{"formula": "IOCl", "sg": "R-3, rhombohedral", "xc": "Boltzmann transport at a constant relaxation time (r2SCAN's bands fitted to HSE06's, with spin-orbit coupling)", "conductivity mass with 10²¹ holes per cm³ at 600 K [mₑ]": 5.10, "Seebeck coefficient with 10²¹ holes per cm³ at 600 K from the bands alone [μV/K]": 142, "ratio of the best axis's peak power factor with electrons at 600 K to the worst axis's at that doping": 1.1, "ratio of the best axis's peak power factor with holes at 600 K to the worst axis's at that doping": 4.8, "complexity factor with 10²¹ electrons per cm³ at 600 K": 0.6, "complexity factor with 10²¹ holes per cm³ at 600 K": 0.4}